W₄ZrY (space group F4̄3m)
functional: r²SCAN
absorption of a small sphere in water (400 to 700 nm): 10 μm²/μm³
absorption of a small sphere in water (700 to 1350 nm): 4.3 μm²/μm³

SnY₅Se₅ (space group C2/m)
functional: r²SCAN+rVV10
absorption of a small sphere in water (400 to 700 nm): 11 μm²/μm³
absorption of a small sphere in water (700 to 1350 nm): 6.9 μm²/μm³

Ca2AgN (space group R3m)
functional: r²SCAN
absorption of a small sphere in water (400 to 700 nm): 28 μm²/μm³
absorption of a small sphere in water (700 to 1350 nm): 6.4 μm²/μm³

ZnPt₂Pd₃ (space group Cmmm)
functional: r²SCAN
absorption of a small sphere in water (400 to 700 nm): 15 μm²/μm³
absorption of a small sphere in water (700 to 1350 nm): 2.8 μm²/μm³

Rh₄Si₃As (space group Pm)
functional: r²SCAN
absorption of a small sphere in water (400 to 700 nm): 8.6 μm²/μm³
absorption of a small sphere in water (700 to 1350 nm): 4.3 μm²/μm³

ScTi3Sn2N2 (space group P3m1)
functional: r²SCAN
absorption of a small sphere in water (400 to 700 nm): 17 μm²/μm³
absorption of a small sphere in water (700 to 1350 nm): 6.0 μm²/μm³

Al₅Sc₄Sr (space group P4/mmm)
functional: r²SCAN
absorption of a small sphere in water (400 to 700 nm): 16 μm²/μm³
absorption of a small sphere in water (700 to 1350 nm): 3.8 μm²/μm³

Au₅Ag₅Cu₂ (space group C2/m)
functional: r²SCAN
absorption of a small sphere in water (400 to 700 nm): 36 μm²/μm³
absorption of a small sphere in water (700 to 1350 nm): 0.85 μm²/μm³